First-principles data

DFT-r2SCAN run on NiBiAs [Pmn21] finished: resistivity–mean free path product along the worst axis = 15.1 ×10⁻¹⁶ Ω m²
DFT-r2SCAN run on Rh9PdPt2 [P4/mmm] finished: resistivity–mean free path product along the worst axis = 4.95 ×10⁻¹⁶ Ω m², degree of transport spin polarisation = -10 %
DFT-r2SCAN run on Y2RuGeSi [C2/m] finished: resistivity–mean free path product along the worst axis = 53.1 ×10⁻¹⁶ Ω m², degree of transport spin polarisation = 26 %
DFT-r2SCAN run on WFe4Al3 [P4/mmm] finished: resistivity–mean free path product along the worst axis = 27.3 ×10⁻¹⁶ Ω m²